At the r²SCAN level, Mg5CuHg3 (No. 107) shows a cell volume per atom of 19.5 Å3/atom.

At the r2SCAN+rVV10 level, Cd3MnS4 (No. 156) shows an E_form of -0.85 eV/atom.

At the LAK level, Sr2CaNSb (No. 123) (remark: doubtful: the cell and its end members may not have kept one structure) shows a mixing energy relative to Ca3NSb and Sr3NSb in the Pm-3m structure of 16.85 meV atom⁻¹.

At the PBEsol+D3 level, GaAlN2 (No. 123) (under biaxial strain of -2.4% in the (001) plane) shows a calculated energy gap of 1.02 eV.

At the r²SCAN level, NbWAl6 (No. 65) shows a softest optical mode frequency at q = 0 (negative if unstable) of 93.22 cm⁻¹, an electron-phonon coupling strength λ of 0.582 and a mean free path l_e of conduction electrons at 300 K of 4.985 nm.

At the rev-vdW-DF2 level, KH2SI (No. 51) shows an E_form of -0.66 eV/atom.

According to PET-OMat-S (machine-learned potential), BeZn2S2Se (No. 156) has a softest optical mode frequency at q = 0 (negative if unstable) of 54.72 cm⁻¹, an average κ_L at 300 K of 7.570 W/(m K), a lattice thermal conductivity perpendicular to the c axis at 300 K of 8.279 W/(m K), a c-axis phonon thermal conductivity κ_ph at T = 300 K of 6.151 W/(m K) and an average lattice thermal conductivity of the isotopically pure crystal at 300 K of 7.861 W/(m K).

At the r²SCAN level, Bi3O4Cl (C2/c) shows a ρ of 7.90 g cm⁻³, an E_hull (compound itself excluded from the hull) of -3 meV atom⁻¹ and a cohesive energy E_c of 3.79 eV/atom.